DFT results

* ScTiPd6 (space group P4/mmm), -1% biaxial strain in the (001) plane: OFR2 energy relative to the unstrained cell 1.962 meV/atom, mean in-plane stress, positive in tension -2.289 GPa
* RbAgNiCl6 (space group No. 149): r2SCAN+U+rVV10 shifted to the HSE06 gap refractive index at long wavelengths 2.13, electronic permittivity 4.54, refractive index at 589 nm 2.33, birefringence at long wavelengths 0.219, birefringence at 589 nm 1.168, onset of direct absorption at 1 per μm 1.63 eV
* C14 TiCr2 (space group P63/mmc): optB86b-vdW elastic constant C33 301 GPa, elastic constant C44 55.6 GPa, elastic constant C66 87.8 GPa
* KPuCl5 (space group No. 15): r2SCAN+rVV10 electron mass (along c) 7.7 m_e
* PuTiF7 (space group No. 4): r2SCAN+U other spins edge below the valence band top 4.07 eV, other spins edge above the conduction band bottom 0.12 eV
* Sc2S3 (scandium(III) sulfide) (space group No. 167): r2SCAN shifted to the HSE06 gap refractive index at 589 nm (across c) 2.86, refractive index at 589 nm (along c) 2.87
* V2O5 (vanadium pentoxide) (space group No. 11): r2SCAN+U+rVV10 net moment 0.00 μB per atom
* InGa25N4 (space group No. 166): r2SCAN meta-GGA bulk modulus 73 GPa
* TiNb4 (space group No. 87), at the lattice parameters of TiMo4: r2SCAN meta-GGA density of states within about 0.2 eV of the Fermi level 1.342 states/eV per atom
* LaBi3Ni4O12 (space group P1): r2SCAN+U bulk over shear modulus 2.12, longitudinal sound speed 5.15 km/s, transverse sound speed 2.77 km/s, mean sound speed 3.09 km/s, Debye temperature 404 K, minimum lattice thermal conductivity 1.1 W/(m K)
* Na3Li3TePo2 (space group Imm2), +2.25% uniaxial strain along [001]: HSE06 hybrid DFT calculated band gap 2.46 eV
* Ta2Nb2MoP5 (space group No. 187), uniaxial [11-20] strain of -0.75%: r2SCAN meta-GGA density of states within about 0.4 eV of the Fermi level 0.286 states/eV per atom, energy relative to the unstrained cell 0.689 meV/atom, uniaxial stress, positive in tension -1.862 GPa
* Ti2Co (space group No. 63): r2SCAN meta-GGA energy of formation -0.23 eV per atom
* Tm2NbCo2 (space group No. 71): r2SCAN meta-GGA energy of formation -0.12 eV per atom
* ZnGaPS (space group No. 31), Cu_Zn defect: the study of a defect in HSE06 (in r2SCAN's lattice) defect's acceptor level by HSE06, above the valence-band top 0.40 eV, defect's deepest level by HSE06, from the nearer band edge 0.40 eV
* ZrSi2 (zirconium disilicide) (space group No. 70): r2SCAN meta-GGA (remark: metallic, and in good metals electrons carry most of the heat) bulk over shear modulus 1.31, longitudinal sound speed 7.39 km/s, transverse sound speed 4.54 km/s, mean sound speed 5.01 km/s, Debye temperature 585 K, minimum lattice thermal conductivity 1.4 W/(m K) [experimental value: ZrSi2 (Cmcm): Debye temperature 678 K]